Q: What does DFT (LDA) give for Fe6BSi2 [P-62m] (+3% biaxial strain in the (0001) plane)?
A: The net magnetic moment is 1.30 μB/atom.

Q: What does MS1 give for Y2ZnCo3 [R-3m] (remark: doubtful: it relaxed to a cell whose proportions differ from the given one's by over 8%)?
A: The net magnetic moment is 0.62 μB/atom.

Q: What does DFT-r2SCAN give for Ca2RuN2 [C2/m]?
A: The net magnetic moment is 0.00 μB/atom.

Task: estimate the DFT-HSE06 result for antiperovskite PtMn3N [Pm-3m, #221] (keeping the Mn3CuN lattice).
Answer: net magnetic moment 2.40 μB/atom

Task: estimate the DFT-r2SCAN result for CrZr4N5 [R-3m, #166] (uniaxially strained by +3.6% along [0001]).
Answer: net magnetic moment 0.22 μB/atom

Task: estimate the HSEsol result for OsMn4Ge [Cmmm, #65].
Answer: net magnetic moment 2.51 μB/atom

Task: estimate the r2SCAN+rVV10 result for FrEuMnSe3 [Cmcm].
Answer: net magnetic moment 1.83 μB/atom

Task: estimate the DFT-r2SCAN result for Nb2V4Si5 [Ibam].
Answer: net magnetic moment 0.00 μB/atom